{"compound": "Ca₂LaRh", "space_group": "Cmcm", "method": "r2SCAN", "reflectance (450 nm) [%]": 48, "reflectance (550 nm) [%]": 54, "reflectance (633 nm) [%]": 53, "reflectance (650 nm) [%]": 52}
{"compound": "CsLi2Br3", "space_group": "Immm", "method": "HSE06", "calculated least direct gap [eV]": 5.61, "calculated band gap with spin-orbit coupling [eV]": 5.53}
{"compound": "KPdZrF7", "space_group": "Pnna", "system": "at 300 K", "method": "r2SCAN", "cubic forces at classical thermal displacements percent of harmonic": 20, "four phonon percent of heat carrying phonons scattering": 29, "tunnelling percent of conductivity": 53}
{"compound": "SrAgSn₂", "space_group": "Cmcm", "method": "r2SCAN", "states at the Fermi level per eV per atom of its element (Sr 4d)": 0.29, "states at the Fermi level per eV per atom of its element (Ag 4d)": 0.058, "states at the Fermi level per eV per atom of its element (Sn 5s)": 0.053, "states at the Fermi level per eV per atom of its element (Sn 5p)": 0.35}
{"compound": "glassy B₃₅Fe₅₉Ga₆", "method": "r2SCAN", "remark": "a learned potential made the glass", "harmonic heat capacity (500 K) [J/(g K)]": 0.559, "harmonic heat capacity (600 K) [J/(g K)]": 0.573}
{"compound": "NaAgBi", "space_group": "P6̄m2", "method": "r2SCAN+rVV10", "shear modulus [GPa]": 18, "Young's modulus [GPa]": 47}
{"compound": "CdAgCu", "space_group": "I4mm", "method": "PBEsol", "density of states within about 0.2 eV of the Fermi level [states/eV per atom]": 0.269, "shear modulus (Hill average) [GPa]": 27.21, "Young's modulus (Hill average) [GPa]": 75.55, "Drude plasma energy (mean over directions) [eV]": 8.818, "Drude plasma energy (in the basal plane) [eV]": 9.078, "Drude plasma energy (along c) [eV]": 8.271}
{"compound": "FeCoSi₄", "space_group": "R3̄m", "method": "r2SCAN", "chroma C*": 24, "lightness L*": 68, "redness a*": 18, "yellowness b*": 15, "least plasma energy over polarisations [eV]": 4.28, "ratio of the second-greatest to the greatest of the three principal plasma energies": 0.86}
{"compound": "Y₄HfAs₅", "space_group": "I4/m", "method": "r2SCAN", "states at the Fermi level [per eV per atom]": 0.20}
{"compound": "BaAuSi", "space_group": "P2₁3", "method": "r2SCAN", "elastic constant (C11) [GPa]": 88.4, "elastic constant (C12) [GPa]": 50.0, "elastic constant (C44) [GPa]": 31.0}
{"compound": "Ba₂PuN₃", "space_group": "Cmcm", "method": "r2SCAN", "energy above hull [meV/atom]": 2, "cohesive energy [eV/atom]": 4.63, "density [g/cm³]": 7.45, "formation energy with spin-orbit coupling [eV/atom]": -1.069}
{"compound": "CdInPS", "space_group": "R3m", "method": "r2SCAN", "energy of formation [eV/atom]": -0.6}
{"compound": "Ca2La4As3N2", "space_group": "I4/mmm", "system": "neutral As-on-N antisite, 33-atom cell", "method": "PBEsol", "density of states within about 0.4 eV of the Fermi level [states/eV per atom]": 0.238}
{"compound": "monoclinic dicopper tin trisulfide", "method": "r2SCAN", "wavelength (dip in reflectance) [nm]": 530, "reflectance (dip in reflectance) [%]": 23}
{"compound": "Li₈PtO₆", "space_group": "R3̄", "system": "electrons", "method": "HSE06 with spin–orbit coupling", "Seebeck coefficient at 300 K (doping 1e+18 per cm³) [μV/K]": -721, "Seebeck coefficient at 300 K (doping 1e+19 per cm³) [μV/K]": -522, "Seebeck coefficient at 300 K (doping 1e+20 per cm³) [μV/K]": -326, "Seebeck coefficient at 300 K (doping 1e+21 per cm³) [μV/K]": -144}
{"compound": "GdRhP", "space_group": "I41md", "method": "HSE06", "net moment [μB/atom]": 2.4}
{"compound": "NdAg₂Si₂", "space_group": "I4/mmm", "method": "r2SCAN", "permittivity at 633 nm (ε1)": 1.1, "permittivity at 633 nm (ε2)": 15}
{"compound": "CsTlRuO₄", "space_group": "I4̄", "method": "r2SCAN+rVV10", "calculated band gap [eV]": 1.1}
{"compound": "neodymium monoantimonide", "space_group": "P4/mmm", "method": "r2SCAN+rVV10", "states at Fermi level with spin-orbit coupling [per eV per atom]": 0.30}
{"compound": "Sc2(SeO3)(SeO4)(TeO3)", "space_group": "P21/c", "method": "r2SCAN", "vibrational free energy (50 K) [meV/atom]": 70, "vibrational free energy (100 K) [meV/atom]": 68, "vibrational free energy (200 K) [meV/atom]": 58, "vibrational free energy (298 K) [meV/atom]": 40, "vibrational free energy (600 K) [meV/atom]": -50, "vibrational free energy (1000 K) [meV/atom]": -224}
{"compound": "SbTeCl", "space_group": "P3m1", "method": "r2SCAN", "density [g/cm³]": 4.83, "energy above competing phases [meV/atom]": 1, "cohesive energy [eV/atom]": 2.57}
{"compound": "Mo₄Ag₃O₁₂", "space_group": "Im3̄", "method": "HSE06", "density of states within about 0.4 eV of the Fermi level [states/eV per atom]": 0.175}
{"compound": "MoZn", "space_group": "Cmme", "method": "PBEsol", "net moment [μB/atom]": 0.0}
{"compound": "La₂CuN₃", "space_group": "Immm", "method": "PBEsol", "remark": "without LO-TO splitting", "top optical phonon [cm-1]": 528}
{"compound": "double perovskite Ba₂YBiO₆", "space_group": "Fm3̄m", "system": "electrons", "method": "HSE06 with spin–orbit coupling", "highest power factor over relaxation time (300 K) [×10¹⁰ W/(m K² s)]": 11, "highest power factor over relaxation time (600 K) [×10¹⁰ W/(m K² s)]": 29, "highest power factor over relaxation time (900 K) [×10¹⁰ W/(m K² s)]": 48}
{"compound": "chalcopyrite Ga₀.₅Al₀.₅As", "system": "electrons", "method": "r2SCAN with spin–orbit coupling", "Seebeck coefficient at 300 K (doping 1e+18 per cm³) [μV/K]": -514, "Seebeck coefficient at 300 K (doping 1e+19 per cm³) [μV/K]": -319, "Seebeck coefficient at 300 K (doping 1e+20 per cm³) [μV/K]": -148, "Seebeck coefficient at 300 K (doping 1e+21 per cm³) [μV/K]": -51}
{"compound": "La₄Cu₆MnS₁₀", "space_group": "P1̄", "method": "rev-vdW-DF2", "energy of formation [eV/atom]": -1.3}
{"compound": "cadmium diarsenide", "space_group": "I4₁22", "system": "(110) biaxial strain, ε = -1%", "method": "LDA", "energy relative to the unstrained cell [meV/atom]": 1.778, "mean in-plane stress, positive in tension [GPa]": -1.202}
{"compound": "ThSiTe", "space_group": "I4/mmm", "method": "r2SCAN+rVV10", "nearest neighbours (Si–Si) [Å]": 2.94, "nearest neighbours (Th–Si) [Å]": 3.05, "nearest neighbours (Th–Te) [Å]": 3.20}
{"compound": "Ba₃Si₂P₄", "space_group": "C2/c", "method": "r2SCAN+rVV10", "energy above hull [meV/atom]": 99, "cohesive energy [eV/atom]": 4.31, "density [g/cm³]": 4.11}
{"compound": "ordered Hg₀.₅Cd₀.₅Se", "space_group": "Cm", "method": "HSE06", "calculated band gap [eV]": 0.7}
{"compound": "ZrGa₂", "space_group": "Cmcm", "method": "HSE06", "lowest optical phonon at the zone centre (negative if imaginary) [cm⁻¹]": 69.57}